Computed values

| crystal | space group | system | method | remark | result |
|---|---|---|---|---|---|
| orthorhombic SrMg2O3 | Immm | temperature: 300, mass of: Mg, mass: 65.4 | Boltzmann equation in PET-MAD, on a structure that the potential relaxed and DFT didn't, with Mg's mass set to 65.4 | - | orientationally averaged κph at T = 300 K from the BTE with a machine-learned force field and an artificial mass for one element 8.15 W m⁻¹ K⁻¹; lattice thermal conductivity along the most conductive direction at 300 K from the Boltzmann transport equation (machine-learned potential, atomic mass of one element changed) 9.80 W m⁻¹ K⁻¹; smallest principal value of the MLIP-based BTE lattice thermal conductivity tensor at 300 K with the mass of one element artificially altered 6.74 W m⁻¹ K⁻¹; ratio of maximum to minimum directional lattice thermal conductivity at 300 K from the Boltzmann transport equation with a machine learning potential and a modified atomic mass for one element 1.45; isotopically pure κ_lat at 300 K (orientational average, phonon BTE, machine-learned force field, mass substitution on one element) 8.28 W m⁻¹ K⁻¹; mean relative phonon linewidth at 300 K (BTE, machine-learning potential, one element's mass changed) 2.19 % |
| rhombohedral MgTi3Ir4 | R-3m | - | r²SCAN | - | calculated energy band gap 0.0 eV |
| tetragonal LaAgSe2 | P-42_1m | - | r2SCAN+rVV10 | - | E_f -1.5 eV atom⁻¹ |
| cubic Mn3FeN | Pm-3m | - | r²SCAN | - | DOS at EF 0.34 per eV per atom |
| tetragonal FeCuAl2 | P4/mmm | - | r²SCAN | - | maximum ρλ over the transport axes 36.9 ×10⁻¹⁶ Ω m² |
| orthorhombic HfZr3Co4 | Pmmm | - | BEEF-vdW | doubtful | magnetic moment 0.4 μB per atom |
| tetragonal Mg6NiPtPd4 | I4/mmm | uniaxially strained by +0.8% along [001] | PBEsol+DMFT | - | maximum PM-phase persistent d-shell moment 0.064 μB; instantaneous d-shell moment (maximum over sites) 0.876 μB; ratio of the quasiparticle effective mass to the band mass 1.079 |
| defect stannite zinc gallium selenide | - | Ge replacing Ga, site fraction 1/10 | r²SCAN | - | cell parameter a 5.488 angstrom; c-axis length 11.28 angstrom; doped-site bond distance d_avg, averaged over the 4 nearest neighbours 2.548 angstrom; relative change in volume per atom 0.925 % |
| monoclinic CaMnGe2O6 | C2/c | calculated at 600 K | r2SCAN+U | - | lattice thermal conductivity 2.6 W m⁻¹ K⁻¹; lattice thermal conductivity κl in the absence of isotopic disorder 2.6 W m⁻¹ K⁻¹; lattice thermal conductivity κL for 100 nm grains 2.3 W m⁻¹ K⁻¹; lattice thermal diffusivity 0.84 mm²/s; heat capacity at constant volume (Cv) 3.06 MJ/(m³ K); Cv-weighted anharmonic phonon linewidth as % of frequency 4.5 |
| Mg2TaPd9 | P4/mmm | In substituting for Mg, 1 in 8 | r²SCAN | - | ΔE_sub -0.2 eV |
| monoclinic AgCuGeSe3 | Cc | Al replacing Ge, growth conditions most conducive to defect formation | r2SCAN with HSE06 band edges | - | E_f(q = 0, EF = E_VBM) 0.60 eV; E_f(q = -1, EF = E_VBM) 0.76 eV |
| glassy Si27Sr9.5O63.5 | - | - | r2SCAN+rVV10 | a learned potential made the glass | density ρ 2.97 g/cm^3 |
| triclinic C14H14N2O4S | P-1 | - | r2SCAN+rVV10 shifted to the HSE06 gap | - | RI (long-wavelength limit) 1.81; optical permittivity ε_opt 3.28; refractive index n (λ = 589 nm) 1.90; birefringence Δn at long wavelengths 0.238; birefringence at 589 nm 0.327; Abbe number 8.5 |
| tetragonal YMg4Ag2 | P4_2/mnm | - | r²SCAN | - | orbital-resolved DOS at EF for Y 4d (eV⁻¹ per Y atom) 1.54; orbital-resolved DOS at EF for Ag 4d (eV⁻¹ per Ag atom) 0.032 |
| orthorhombic Sr3AlAs3(201) surface | Cmce | Sr-terminated, with As, Sr, As, Al, Sr, As and Sr beneath, from the bulk band edges | r2SCAN+rVV10 | - | surface electron affinity χ 2.2 eV |
| monoclinic C8H8BF2LiN2O4 | P2_1/m | free holes | HSE06+SOC | The holes are so heavy that they may hop rather than move in bands, which the calculation assumes | maximum PF/τ at 300 K 2.6 ×10¹⁰ W/(m K² s); maximum PF/τ at 600 K 1.6 ×10¹⁰ W/(m K² s); maximum PF/τ at 900 K 1.2 ×10¹⁰ W/(m K² s) |
| triclinic Y4Zr3O12 | P-1 | O monovacancy, site multiplicity 2, Wyckoff letter i, coordinates 0.17, 0.43, 0.57 | r2SCAN with HSE06 band edges | further charges may be stable | zero-phonon line (ZPL) for hole capture at q = +1 3.85 eV; average vibrational quantum for hole capture by a center of charge +1 51 meV; free-to-bound emission peak (radiative hole capture, initial q = +1) 2.59 eV |
| L21 Co2NbAl(111) surface | - | terminated by half a layer of Al, with Co beneath | r²SCAN | - | atom-projected moment m of the Co atoms closest to the surface 1.23 μB |
| rhombohedral Y8GeSe4S3 | R-3m | - | r²SCAN | - | ⟨q_Bader⟩(Y) 1.72 e; ⟨q_Bader⟩(Ge) -2.24 e; ⟨q_Bader⟩(Se) -1.56 e; ⟨q_Bader⟩(S) -1.77 e |
| tetragonal MnPt5Sb | P4/mmm | - | r²SCAN | - | average volume per atom 17 Å^3/atom |
| tetragonal Cu2AsS4 | I-42m | - | r²SCAN | - | G-modulus 17.8 GPa; Young's modulus 47.1 GPa; Poisson ratio 0.32; density ρ 3.92 g/cm^3; bulk modulus −V(∂P/∂V) 41.1 GPa; elastic anisotropy index Aᵁ 1.8 |
| Li4HoSc3Se8 | R-3m | - | r²SCAN | - | average volume per atom 21 Å^3/atom |
| trigonal AlGeO3 | P-31m | - | r²SCAN | - | √⟨u_c²⟩ of Al at 298 K 0.072 angstrom; root-mean-square displacement of aluminum perpendicular to the c axis at 298 K 0.056 angstrom; √⟨u_c²⟩ of Ge at 298 K 0.055 angstrom; root-mean-square displacement of germanium perpendicular to the c axis at 298 K 0.057 angstrom; √⟨u_c²⟩ of O at 298 K 0.078 angstrom; root-mean-square displacement of oxygen perpendicular to the c axis at 298 K 0.064 angstrom |
| YNi2Sn2 | I4/mmm | - | r²SCAN | - | perceptual lightness L* 69; CIELAB a* -5; CIELAB b* (+ yellow, − blue) 0.00; C* (CIELAB color) 5 |
| orthorhombic La3B2N4 | Immm | neutral B monovacancy, boron chemical potential at its upper limit | r²SCAN | - | unrelaxed formation energy E_f 5.40 eV |
| BaPb(BO3)2 | R-3 | - | r²SCAN | - | B/G 2.77; vl 5.05 km s⁻¹; shear wave velocity 2.49 km s⁻¹; average sound velocity 2.80 km s⁻¹; Debye temperature θD 348 K; minimum phonon thermal conductivity 0.97 W m⁻¹ K⁻¹ |
| CaSc2O4(001)/MnF2(100) | - | - | r2SCAN+rVV10 | - | interface separation energy 1.02 J/m2; minimum interfacial distance 2.04 angstrom; interface dipole -1.13 eV |
| monoclinic KNa4SnSb3 | P2_1/c | - | r2SCAN+rVV10 | - | hole effective mass along [010] 0.35 m0; hole eff. mass (17° from a) 1.3 m0; hole effective mass mh* at 17° from the (001) normal 2.5 m0 |
| trigonal MgCu2Zn3Si2 | P3m1 | - | OFR2 | - | N(E) within ~0.2 eV of EF 0.278 states/eV per atom |
| monoclinic Ti7Bi3 | C2/m | - | r²SCAN | - | magnetic moment 0.0 μB per atom |
| tetragonal Mg14ZnAl | P4/mmm | - | r²SCAN | - | real relative permittivity (n² − k²) at 633 nm -33; dielectric loss factor ε″ at 633 nm wavelength 11 |
| orthorhombic Li5MgHf18N24 | Cmmm | - | r²SCAN | - | bulk elastic modulus 243 GPa |